First-principles data

DFT (r2SCAN) predicts that Zr<sub>4</sub>AsP<sub>2</sub> (space group Cmcm) has a ΔE<sub>f</sub> of -1.29 eV per atom.
r2SCAN+rVV10 gives Sb on the Au site (Sb<sub>Au</sub>) in auricupride (AuCu<sub>3</sub>) (sublattice concentration 1/8) a density of states within about 0.4 eV of the Fermi energy of 0.281 states/eV per atom.
DFT (r2SCAN) gives a-Cu<sub>55</sub>Fe<sub>21</sub>Al<sub>19</sub>P<sub>5</sub> (remark: a learned potential made the glass; some cells are partly ordered) a mass per unit volume of 7.14 g/cc.
DFT (r2SCAN) predicts that Sc2Zn2Sn (space group Cmmm) has an atomic volume of 19.1 Å³ per atom.
DFT (r2SCAN) gives Zr<sub>3</sub>Fe<sub>4</sub>Sn<sub>4</sub> (space group Pnma) a theoretical E<sub>g</sub> of 0.00 eV.
r2SCAN+rVV10 predicts that C<sub>6</sub>H<sub>9</sub>N<sub>5</sub>O<sub>4</sub> (space group P-1) has an E<sub>hull</sub> of 95 meV/atom, a cohesive energy of 4.78 eV per atom and a theoretical density of 1.68 g/cc.
HSE06 with spin–orbit coupling gives mobile electrons in ordered In<sub>0.5</sub>Ga<sub>0.25</sub>Al<sub>0.25</sub>Te (space group C2) a thermoelectric power at 900 K and a carrier density of 1e+18 cm⁻³ of -286 μV K⁻¹, a thermoelectric power at 900 K and a carrier density of 1e+19 cm⁻³ of -461 μV K⁻¹, a thermoelectric power at 900 K and a carrier density of 1e+20 cm⁻³ of -308 μV K⁻¹ and a thermoelectric power at 900 K and a carrier density of 1e+21 cm⁻³ of -113 μV K⁻¹.
r2SCAN+U+rVV10 gives MnC6O6N2H6S2F6 (space group No. 2) a C11 of 30.1 GPa, a C12 of 12.9 GPa, a C13 of 6.7 GPa, a C22 of 26.6 GPa, a C23 of 6.0 GPa and a C33 of 20.8 GPa.
DFT (r2SCAN) gives NiPt2Au (space group R-3m) a ρλ along the worst axis of 15.4 ×10⁻¹⁶ Ω m² and a spin polarisation of the current of 11 %.
r2SCAN+rVV10 gives a NbRuSb (100) [F-43m]/TmOI (001) [P4/nmm] junction an ideal work of separation (W<sub>sep</sub>) of 0.569 J/m², a shortest distance across the interface of 2.81 Å and an interface dipole potential step ΔV of 0.330 eV.
hybrid DFT (HSE06) gives PrNpO<sub>2</sub>I<sub>2</sub> (space group P4mm) (remark: 4f levels left out) a theoretical E<sub>g</sub> of 3.00 eV.
MEAM (force field) predicts that a PtNi<sub>8</sub>(100) slab (space group I4/mmm) (7.5-Å-thick slab) has a surface formation energy of 1.87 J/m².